crystal; symmetry; experiment; method; Cv(50 K) [J/(mol K)]; Cv(100 K) [J/(mol K)]; Cv(200 K) [J/(mol K)]; Cv(298 K) [J/(mol K)]; Cv(600 K) [J/(mol K)]; Cv(1000 K) [J/(mol K)]
AgAuAl2O4; P-6m2; -; r2SCAN; 24.0; 55.2; 111.2; 146.4; 183.2; 193.6
NiScF5; C2/c; -; r2SCAN+U; 25.2; 70.0; 122.5; 145.6; 165.9; 171.5
Mn5SiB2; I4/mcm, tetragonal; -; r2SCAN; 12.8; 60.0; 127.2; 158.4; 187.2; 195.2
Mn3Rb2Se4; Ibam, orthorhombic; -; r2SCAN+rVV10; 98.1; 164.7; 205.2; 215.1; 222.3; 223.2
BiCoO5As; P-1, triclinic; -; r2SCAN+U; 31.2; 72.0; 124.8; 152.8; 184.0; 193.6
BiRuO4; C2/c; -; r2SCAN; 21.6; 51.0; 94.2; 117.0; 139.8; 145.8
α-SrGeP2O8; -; -; r2SCAN; 26; 76; 148; 193; 258; 282
K6CoS4; P63mc; -; r2SCAN+rVV10; 94; 189; 246; 262; 271; 273
Ag6SiO4(SO4); I41/amd; -; r2SCAN; 109; 186; 261; 306; 365; 386
gallium(II) sulfide (GaS); R3m, rhombohedral; GaS (P63/mmc): heat capacity = 46 J/(mol K) (298.15 K); r2SCAN+rVV10; 11.0; 24.4; 39.4; 44.6; 48.4; 49.4
CdHgMg2S4; I-42m, tetragonal; -; r2SCAN; 56.0; 106.4; 161.6; 180.8; 194.4; 197.6
InGeSe3; P-31m, trigonal; -; r2SCAN+rVV10; 46.5; 86.0; 111.5; 118.5; 123.0; 124.0
Ag2CdSiTe3S; Cm; -; r2SCAN+rVV10; 92.0; 142.4; 176.8; 188.0; 196.8; 198.4
IrDySi; Pnma, orthorhombic; -; r2SCAN; 24.6; 46.5; 63.9; 69.3; 73.5; 74.4
H3O2; C2/c, monoclinic; -; r2SCAN+rVV10; 12.0; 25.0; 41.0; 53.5; 77.5; 94.5
TaIrO4; I4_1md, tetragonal; -; r2SCAN; 16.8; 44.4; 85.2; 109.2; 136.8; 144.6